Simulation summary

At the r²SCAN level, NiPd3Si4 (nickel palladium silicide) (space group P21/m, monoclinic) (at 300 K) shows a median mean free path of heat-carrying phonons of 41 nm, a median vg (heat carriers) of 2.9 km/s and a median τph (heat carriers) of 12 ps. According to r2SCAN+rVV10, SrMg2As2 (space group P-3m1) (at 600 K) has a median mean free path of heat-carrying phonons of 19 nm, a median vg (heat carriers) of 2.6 km/s and a median τph (heat carriers) of 7.0 ps. According to r²SCAN, MgTe6O13 (space group R-3, rhombohedral) (at 300 K) has a median mean free path of heat-carrying phonons of 40 nm, a median vg (heat carriers) of 2.3 km/s and a median τph (heat carriers) of 14 ps. According to r²SCAN, antiperovskite Ca3BiN (space group Pm-3m, cubic) (at 600 K) has a median mean free path of heat-carrying phonons of 3.8 nm, a median vg (heat carriers) of 2.6 km/s and a median τph (heat carriers) of 3.3 ps. According to r2SCAN+rVV10, PdSeO3 (space group P21/m, monoclinic) (at 600 K) has a median mean free path of heat-carrying phonons of 17 nm, a median vg (heat carriers) of 2.1 km/s and a median τph (heat carriers) of 7.0 ps. According to r²SCAN, RbErO2 (rubidium erbium oxide) (space group R-3m, rhombohedral) (at 600 K) has a median mean free path of heat-carrying phonons of 9.1 nm, a median vg (heat carriers) of 2.5 km/s and a median τph (heat carriers) of 3.7 ps. At the r²SCAN level, La4Al2O9 (lanthanum aluminum oxide) (space group P21/c, monoclinic) (at 600 K) shows a median mean free path of heat-carrying phonons of 16 nm, a median vg (heat carriers) of 2.8 km/s and a median τph (heat carriers) of 5.2 ps. At the r²SCAN level, Pr3UO6Cl3 (space group P63/m, hexagonal) (at 300 K) shows a median mean free path of heat-carrying phonons of 17 nm, a median vg (heat carriers) of 2.3 km/s and a median τph (heat carriers) of 6.0 ps. According to r2SCAN+rVV10, Pb2O3 (space group R-3) (at 300 K) has a median mean free path of heat-carrying phonons of 37 nm, a median vg (heat carriers) of 1.7 km/s and a median τph (heat carriers) of 19 ps. According to r²SCAN, antiperovskite Ca3SnO (space group Pm-3m) (at 600 K) has a median mean free path of heat-carrying phonons of 5.7 nm, a median vg (heat carriers) of 2.7 km/s and a median τph (heat carriers) of 2.9 ps. At the r²SCAN level, La2MoO6 (lanthanum molybdenum oxide) (space group P21/c, monoclinic) (at 300 K) shows a median mean free path of heat-carrying phonons of 21 nm, a median vg (heat carriers) of 2.2 km/s and a median τph (heat carriers) of 7.2 ps. At the r²SCAN level, half-Heusler GdPtSb (at 300 K) shows a median mean free path of heat-carrying phonons of 22 nm, a median vg (heat carriers) of 1.8 km/s and a median τph (heat carriers) of 12 ps. At the r2SCAN+rVV10 level, MgMnGa4Se8 (magnesium manganese gallium selenide) (space group P-4, tetragonal) (at 300 K) shows a median mean free path of heat-carrying phonons of 91 nm, a median vg (heat carriers) of 2.1 km/s and a median τph (heat carriers) of 39 ps. According to r2SCAN+U, Mn2FeCr3O8 (manganese iron chromium oxide) (space group R-3m, rhombohedral) (at 600 K) has a median mean free path of heat-carrying phonons of 58 nm, a median vg (heat carriers) of 3.6 km/s and a median τph (heat carriers) of 15 ps. At the r²SCAN level, LiScPdGe (lithium scandium palladium germanide) (space group F-43m, cubic) (at 600 K) shows a median mean free path of heat-carrying phonons of 16 nm, a median vg (heat carriers) of 2.6 km/s and a median τph (heat carriers) of 4.9 ps. According to r²SCAN, Tb2OS2 (space group P21/c) (at 600 K) has a median mean free path of heat-carrying phonons of 20 nm, a median vg (heat carriers) of 2.3 km/s and a median τph (heat carriers) of 7.6 ps. According to r²SCAN, Ga4As3N (space group P-43m, cubic) (at 300 K) has a median mean free path of heat-carrying phonons of 140 nm, a median vg (heat carriers) of 2.5 km/s and a median τph (heat carriers) of 56 ps. According to r²SCAN, BiGaCrO6 (bismuth gallium chromium oxide) (space group P42nm, tetragonal) (at 600 K) has a median mean free path of heat-carrying phonons of 14 nm, a median vg (heat carriers) of 3.0 km/s and a median τph (heat carriers) of 3.8 ps. At the r2SCAN+U level, Ca2VO3 (space group P-3m1) (at 300 K) shows a median mean free path of heat-carrying phonons of 34 nm, a median vg (heat carriers) of 4.1 km/s and a median τph (heat carriers) of 7.6 ps. At the r2SCAN+rVV10 level, K3AsS3 (space group P213, cubic) (at 300 K) shows a median mean free path of heat-carrying phonons of 9.4 nm, a median vg (heat carriers) of 1.9 km/s and a median τph (heat carriers) of 3.7 ps. According to r2SCAN+rVV10, Ga2Se5 (gallium selenide) (space group I4/m, tetragonal) (at 300 K) has a median mean free path of heat-carrying phonons of 53 nm, a median vg (heat carriers) of 2.0 km/s and a median τph (heat carriers) of 23 ps. At the r²SCAN level, delafossite CuRhO2 (space group R-3m) (at 300 K) shows a median mean free path of heat-carrying phonons of 120 nm, a median vg (heat carriers) of 3.4 km/s and a median τph (heat carriers) of 31 ps. According to r²SCAN, Sc2Se3 (scandium selenide) (space group R-3, rhombohedral) (at 600 K) has a median mean free path of heat-carrying phonons of 21 nm, a median vg (heat carriers) of 2.5 km/s and a median τph (heat carriers) of 7.9 ps. At the r²SCAN level, AuInS2 (gold indium sulfide) (space group R-3m, rhombohedral) (at 600 K) shows a median mean free path of heat-carrying phonons of 37 nm, a median vg (heat carriers) of 2.1 km/s and a median τph (heat carriers) of 19 ps. At the r²SCAN level, C40 NbGe2 (at 300 K) shows a median mean free path of heat-carrying phonons of 38 nm, a median vg (heat carriers) of 3.1 km/s and a median τph (heat carriers) of 13 ps. According to r2SCAN+U, Ag2NiMnO4 (silver nickel manganese oxide) (space group P2/m, monoclinic) (at 300 K) has a median mean free path of heat-carrying phonons of 39 nm, a median vg (heat carriers) of 3.5 km/s and a median τph (heat carriers) of 14 ps. At the r²SCAN level, AgZnPdF6 (silver zinc palladium fluoride) (space group C2/c, monoclinic) (at 300 K) shows a median mean free path of heat-carrying phonons of 6.5 nm, a median vg (heat carriers) of 1.5 km/s and a median τph (heat carriers) of 3.7 ps. According to r2SCAN+rVV10, ordered ZnSnAs1.5P0.5 (space group C2, monoclinic) (at 300 K) has a median mean free path of heat-carrying phonons of 330 nm, a median vg (heat carriers) of 2.5 km/s and a median τph (heat carriers) of 130 ps. According to r2SCAN+U, CoSb2O6 (space group P42/mnm, tetragonal) (at 600 K) has a median mean free path of heat-carrying phonons of 37 nm, a median vg (heat carriers) of 3.7 km/s and a median τph (heat carriers) of 8.8 ps. According to r²SCAN, BaScS2F (space group P4/mmm) (at 600 K) has a median mean free path of heat-carrying phonons of 2.5 nm, a median vg (heat carriers) of 3.1 km/s and a median τph (heat carriers) of 0.73 ps. At the r²SCAN level, Ba2YNbO6 (barium yttrium niobium oxide) (space group I4/m, tetragonal) (at 300 K) shows a median mean free path of heat-carrying phonons of 1.6 nm, a median vg (heat carriers) of 2.4 km/s and a median τph (heat carriers) of 0.66 ps. According to r²SCAN, Na2HfSi2O7 (space group P-1, triclinic) (at 300 K) has a median mean free path of heat-carrying phonons of 13 nm, a median vg (heat carriers) of 3.1 km/s and a median τph (heat carriers) of 3.6 ps.